compound & space group & case & theory & change in volume [%] \\
\hline
trigonal GePb2Te3 & P-3m1 & at 6 GPa & hybrid DFT (HSE06) & -10.02 \\
rhombohedral AlAu6 & R-3 & at 15 GPa & DFT (r2SCAN) & -8.582 \\
IrSF & P3m1 & at 6 GPa & HSE06+D3 & -10.55 \\
rhombohedral ZrCaN2 & R-3m & at 12 GPa & DFT (r2SCAN) & -5.859 \\
tetragonal PbAg2SiO4 & I-4 & at 4 GPa & hybrid DFT (HSE06) & -4.128 \\
tetragonal GaAlCu2Y & I4mm & at 10 GPa & DFT (PBEsol) & -7.976 \\
ZrTiGe & P-62m & at 5 GPa & DFT (r2SCAN) & -3.633 \\